{"compound": "Ta2VCo3", "space_group": "P6_3/mmc, no. 194", "method": "r²SCAN", "bulk modulus B_0 [GPa]": 258}
{"compound": "Pd9Ag2Au", "space_group": "P-3m1, no. 164", "method": "EAM (force field)", "bulk modulus B_0 [GPa]": 175}